Q: What does r2SCAN+rVV10 give for WSn7Ag16Te16Se8 (space group Pm)?
A: The volume of the conventional unit cell is 1473 Å³ and the number of atoms in the cell is 48.

Q: What does r²SCAN give for Ag4CaSr3 (space group Pm)?
A: The volume of the conventional unit cell is 728.6 Å³ and the number of atoms in the cell is 24.

Q: What does PET-OMat-S (machine-learned potential) give for Pd2Si (space group Fm-3m)?
A: The volume of the conventional unit cell is 187.8 Å³ and the number of atoms in the cell is 12.

Task: estimate the HISS result for CoCu7 (space group Fm-3m) (remark: not the ground state).
Answer: volume of the conventional unit cell 387.1 Å³ and number of atoms in the cell 32

Task: estimate the HSE12s result for LiNaB12C2 (space group Pm).
Answer: volume of the conventional unit cell (16 atoms) 122.0 Å³

Q: What does HSE06+D3 give for Ga2TeS (space group C2/m)?
A: The volume of the conventional unit cell is 431.9 Å³ and the number of atoms in the cell is 16.

Q: What does r2SCAN+rVV10 give for Ag3Ge5P6 (space group I-43m)?
A: The volume of the conventional unit cell is 1097 Å³ and the number of formula units Z is 4.

Task: estimate the GGA-PBEsol result for Ga2In6Ba (space group P4/mmm).
Answer: volume of the conventional unit cell 229.9 Å³ and number of atoms in the cell 9

Q: What does PET-MAD-S 1.6 (machine-learned potential) give for Mg3Se2Te (space group Imm2)?
A: The volume of the conventional unit cell is 343.8 Å³ and the number of formula units Z is 2.

Q: What does GGA-PBEsol give for K2HBr (space group P4/mmm)?
A: The volume of the conventional unit cell (4 atoms) is 124.6 Å³ and the volume per atom is 31.15 Å³.

Task: estimate the WC result for rock-salt CaTe (space group Fm-3m).
Answer: volume of the conventional unit cell (Z = 4) 249.6 Å³

Task: estimate the r²SCAN result for Fe3Co7 (space group C2/m).
Answer: volume of the conventional unit cell (20 atoms) 224.6 Å³ and volume per atom 11.23 Å³

Q: What does r²SCAN give for AlInCu2Se2S2 (space group P1)?
A: The volume of the conventional unit cell is 170.6 Å³, the number of formula units Z is 1 and the volume per atom is 21.32 Å³.

Q: What does MACE-MPA-0 (machine-learned potential) give for CrNaSe2 (space group R-3m)?
A: The volume of the conventional unit cell (hexagonal axes, Z = 3) is 255.2 Å³.

Q: What does vdW-DF3-opt1 give for Ga4InAlP4Sb2 (space group C2)?
A: The volume of the conventional unit cell is 571.8 Å³ and the number of formula units Z is 2.

Task: estimate the BEEF-vdW result for AlPtW6 (space group Pm-3).
Answer: volume of the conventional unit cell (Z = 1) 126.9 Å³

Task: estimate the MACE-MPA-0 (machine-learned potential) result for RbLiBi2O6 (space group R3).
Answer: volume of the conventional unit cell (hexagonal axes) 448.3 Å³, number of formula units Z 3 and volume per atom 14.94 Å³

Q: What does GGA-PBEsol give for spinel In2CdO4 (space group Fd-3m)?
A: The volume of the conventional unit cell is 776.5 Å³, the number of atoms in the cell is 56 and the volume per atom is 13.87 Å³.

Task: estimate the AM05 result for InCdRh (space group Imma).
Answer: volume of the conventional unit cell (12 atoms) 248.5 Å³ and volume per atom 20.71 Å³

Q: What does LDA give for B2Sb3N4P (space group I-4m2)?
A: The volume of the conventional unit cell is 262.1 Å³, the number of atoms in the cell is 20 and the volume per atom is 13.11 Å³.

Task: estimate the PET-MAD-S 1.6 (machine-learned potential) result for ZrNbC (space group P3m1).
Answer: volume of the conventional unit cell (Z = 1) 46.67 Å³ and volume per atom 15.56 Å³

Task: estimate the r2SCAN+D3(BJ) result for CBrN (space group Pmmn).
Answer: volume of the conventional unit cell 129.5 Å³ and number of atoms in the cell 6

Q: What does r²SCAN give for Ag2FeY5 (space group Pbam)?
A: The volume of the conventional unit cell (16 atoms) is 408.2 Å³.

Task: estimate the r2SCAN+D3 result for Ga2MgSe4 (space group Pc).
Answer: volume of the conventional unit cell (14 atoms) 350.6 Å³